DFT results

PET-OMat-S (machine-learned potential) predicts that Nb6Cr2Sn (Imm2) has a unit cell volume (18 atoms) of 310.5 Å³ and a volume per atom of 17.25 Å³.
DFT (PBEsol) predicts that Zr8Au4Zn3Hg (Immm) has a unit-cell volume of 597.3 Å³ and a number of formula units Z of 2.
DFT (PBEsol) predicts that zinc blende CdTe has a unit cell volume of 273.8 Å³, a number of formula units Z of 4 and a volume per atom of 34.22 Å³.
r2SCAN meta-GGA predicts that Ta5Pt (Cmmm) has a unit cell volume of 208.6 Å³ and a number of formula units Z of 2.
r2SCAN meta-GGA gives Ti6RuBi2 (P-62m) a cell volume V of 168.6 Å³ and a number of formula units Z of 1.
SevenNet-0 (machine-learned potential) predicts that Cu2NF (P-4m2) has a unit-cell volume of 47.69 Å³ and a number of formula units Z of 1.
DFT (PBEsol) gives GaAlP2 (P3m1) a cell volume of 81.18 Å³ and a number of formula units Z of 1.
r2SCAN meta-GGA gives Pt2InBi2 (P21/m) a volume of the conventional unit cell (10 atoms) of 250.8 Å³ and a volume per atom of 25.08 Å³.
PET-OMat-S+D3(BJ) (machine-learned potential) predicts that gamma-GaSe (R3m) has a unit cell volume (hexagonal axes) of 293.7 Å³ and a number of atoms in the cell of 12.
r2SCAN meta-GGA gives tetragonal Ru2Si3 a cell volume V of 275.2 Å³ and a number of formula units Z of 4.
r²SCAN+rVV10 predicts that Na2CaPuSe4 (P2/m) has a volume of the conventional unit cell of 205.4 Å³, a number of atoms in the cell of 8 and a volume per atom of 25.67 Å³.
r2SCAN meta-GGA predicts that TlAlO2 (Fd-3m) has a conventional cell volume of 511.1 Å³, a number of formula units Z of 8 and a volume per atom of 15.97 Å³.